Computed values

AuTe2Cl (P1); r2SCAN+D3(BJ); conventional cell volume: 112.6 Å³; number of formula units Z: 1; volume per atom: 28.15 Å³
monoclinic ordered Al0.5Ga1.5O3 (#8); MACE-MPA-0+D3(BJ) (machine-learned potential); conventional cell volume: 209.3 Å³; number of atoms in the cell: 20; volume per atom: 10.46 Å³
cubic Ta3WC4 (tantalum tungsten carbide) (#221); GGA-PBEsol; conventional cell volume (Z = 1): 85.99 Å³
tetragonal intermetallic AlNb4 (#87); PET-MAD-S 1.6 (machine-learned potential); conventional cell volume: 177.8 Å³; number of atoms in the cell: 10; volume per atom: 17.78 Å³